DFT results

We ran HISS on β-ZrSi [Cmcm] (+1.2% uniaxial strain along [010]) and found that its computed band-gap energy is 0.00 eV. In experiments on unstrained ZrSi (B27, Pnma), the band gap is 0 eV (metallic, no gap). When CoSbAsO6 [P-31c] (at 600 kelvin) is calculated with r2SCAN+U, the percentage ratio of third-order to harmonic forces under classical thermal sampling is 16, the 100 × τ_4ph⁻¹/τ_total⁻¹ for heat-carrying modes is 9 and the tunnelling contribution as a percentage of thermal conductivity is 8. We ran DFT-r2SCAN on Fe2ScGeC [Cmcm] and found that its ωp is 2.28 eV, its RMS Fermi velocity is 2.83 ×10⁵ m/s, its interconnect figure of merit ρλ is 28.9 ×10⁻¹⁶ Ω m², its lowest free-carrier plasma energy is 1.97 eV, its maximum plasma energy ħω_p is 2.66 eV and its ρλ product along the best axis is 21.5 ×10⁻¹⁶ Ω m². We ran r2SCAN and r2SCAN+rVV10 on Cu2SrF8 [C2/m] and found that its optical permittivity ε_opt is 2.64, its ionic dielectric constant is 3.25, its refraction index is 1.63, its n_max − n_min is 0.271, its reflectivity below the band gap is 0.057 and its optical polarizability is 12.7 Å³ per formula unit. We ran HSE06 + spin-orbit coupling on mobile electrons in TaZrScO6 [P42nm] and found that its Seebeck coefficient at 300 K and a carrier concentration of 1e+18 cm⁻³ is -684 μV/K, its Seebeck coefficient at 300 K and a carrier concentration of 1e+19 cm⁻³ is -486 μV/K, its Seebeck coefficient at 300 K and a carrier concentration of 1e+20 cm⁻³ is -291 μV/K and its Seebeck coefficient at 300 K and a carrier concentration of 1e+21 cm⁻³ is -117 μV/K. When MnGeN2 [P63/mmc] (on the lattice of CoGeN2) is calculated with PET-OMat-S (machine-learned potential) (remark: without LO-TO splitting), the highest Γ-point phonon frequency is 751 cm^-1. We ran DFT-r2SCAN on RhMnAs [P-62m] and found that its electronic density of states at the Fermi level N(EF) is 0.54 per eV per atom. We ran DFT-r2SCAN on Cr6C2N [P-31m] and found that its log-log slope of magnetic moment versus volume is 2.88 and its bulk modulus (K) is 161 GPa. We ran DFT-r2SCAN on Sn3ZrSc5 [P63/mcm] and found that its magnetic ordering (Curie) temperature is 417 K, its magnetic ordering temperature in the mean-field approximation is 648 K, its paramagnetic Curie temperature θp is 648 K and its bandwidth of spin-wave excitations is 683 meV. We ran DFT-r2SCAN on Zn2Y5Sb [I4/mcm] and found that its imaginary part of the interband dielectric function at 0.5 eV is 56, its imaginary part of the interband dielectric function at 0.75 eV is 39, its imaginary part of the interband dielectric function at 1 eV is 40, its imaginary part of the interband dielectric function at 1.25 eV is 32, its imaginary part of the interband dielectric function at 1.5 eV is 21 and its imaginary part of the interband dielectric function at 2 eV is 12. When CsAlF4 [I4/mcm] is calculated with DFT-r2SCAN, the VB1–VB2 splitting is 0.00 eV. When the (110) surface of rock-salt ScAs [Fm-3m] (ending in half a plane of ScAs over ScAs) is calculated with DFT-r2SCAN, the E_surf is 1.16 J m-2. We ran DFT-r2SCAN on neodymium sulfate [C2/c] (remark: 4f levels left out) and found that its E_hull is 0.0 meV atom⁻¹ and its density is 4.00 g/cm^3. In experiments on Nd2(SO4)3 (C2/c), the density is 4.07 g/cm³ (monoclinic, single crystal, X-ray density, X-ray diffraction). We ran DFT-r2SCAN on HfTa4Nb2 [Ama2] and found that its N(EF) with SOC is 0.66 per eV per atom and its E_coh with spin-orbit coupling is 6.89 eV/atom. When Sr3RhCmO6 [R-3c] is calculated with DFT-r2SCAN, the Vzz(O) is 8.22 ×10²¹ V/m², the quadrupole asymmetry parameter for oxygen is 0.19, the magnitude of the O quadrupole coupling constant is 5.09 MHz and the highest nuclear quadrupole resonance frequency of oxygen is 1.51 MHz. When AuNi2Fe [R-3m] ((0001) in-plane biaxial strain of +1.5%) is calculated with PBEsol+DMFT, the largest screened d-shell local moment in the paramagnetic phase is 2.629 μB and the largest instantaneous d-electron local moment is 2.819 μB. When a (001) film of ZrAg4 (about 14 Å thick ({110} on the underlying cubic axes), with Au for the outermost Ag) is calculated with DFT-PBEsol, the workfunction is 4.08 eV. When CuNi [R-3m] is calculated with DFT-r2SCAN, the magnitude of the Cu quadrupole coupling constant is 0.947 MHz and the highest nuclear quadrupole resonance frequency of copper is 0.473 MHz. When MnCaF5 [P21/c] is calculated with r2SCAN+U, the number of electrons in occupied 3d states per Mn atom is 4.7, the occupied Mn 3d band center relative to the valence band maximum is -3.49 eV, the number of electrons in occupied 2p states per F atom is 5.7 and the occupied F 2p band center relative to the valence band maximum is -3.60 eV. We ran DFT-r2SCAN on Ca5Pt2 [C2/c] and found that its density is 4.84 g/cm^3, its ΔE vs. competing phases is -5 meV atom⁻¹, its atomisation energy per atom is 3.85 eV/atom and its electronic density of states at the Fermi level N(EF) is 0.53 per eV per atom. We ran DFT-r2SCAN on Mg2Ca6P [Fm-3m] and found that its number of electrons outside the atoms per formula unit is 0.86. We ran DFT-r2SCAN on Ga3CuLa [I4mm] and found that its vib. free energy (50 K) is 25 meV atom⁻¹, its vib. free energy (100 K) is 21 meV atom⁻¹, its vib. free energy (200 K) is -1 meV atom⁻¹, its vib. free energy (298 K) is -35 meV atom⁻¹, its vib. free energy (600 K) is -181 meV atom⁻¹ and its vib. free energy (1000 K) is -435 meV atom⁻¹. When Pd2MgY2 [Immm] is calculated with DFT-r2SCAN, the reflection dip wavelength λ_dip is 420 nm and the reflectivity at the dip is 35 %. When Se on the Te site (SeTe) in AlAgTeSe [I212121] (at the chemical potential limit most favorable to the defect) is calculated with r2SCAN+rVV10 with HSE06 band edges, the energy of formation for net charge 0 with the electron chemical potential at the VBM is 0.08 eV. When the (100) surface of MgCdS2 [P-4m2] (ending in MgS over CdS, from the bulk band edges) is calculated with DFT-r2SCAN, the surface IP is 6.35 eV. When MgCaGe [F-43m] is calculated with DFT-r2SCAN, the computed band-gap energy is 0.94 eV. We ran DFT-HSE06 on Zn2PdNiAs2 [P-4m2] (remark: without LO-TO splitting) and found that its highest Γ-point phonon frequency is 233 cm^-1. We ran r2SCAN+rVV10 on AuRbPo [Pmma] and found that its modulus of rigidity is 10 GPa and its Young's modulus E is 25 GPa. We ran r2SCAN+U on V7Sb3O24 [P1] and found that its total spin magnetic moment with spin-orbit coupling is 2.00 μB per formula unit. When AlRhSc2 [P4/mmm] is calculated with DFT-r2SCAN (remark: metallic, and in good metals electrons carry most of the heat), the ratio of bulk to shear moduli (K/G) is 2.64, the vl is 5.57 km/s, the S-wave velocity VS is 2.79 km/s, the mean sound velocity vm is 3.13 km/s, the Debye temperature is 356 K and the minimum lattice contribution to the thermal conductivity is 0.90 W m-1 K-1. When GdNiB5O10 [P21/c] is calculated with r2SCAN+U, the saturation magnetisation μ_0M_s is 0.38 T. When a pair made of Hf-site Sr and Hf-site Sc (SrHf–ScHf) in HZO [Pc] (chemically ordered alloy) is calculated with DFT-HSE06, the metastable double acceptor level (-1/-2) above Ev is 1.80 eV, the metastable double acceptor level (-1/-2) below Ec is 3.78 eV, the metastable triple acceptor level (-2/-3) above Ev is 1.40 eV and the metastable triple acceptor level (-2/-3) below Ec is 4.19 eV.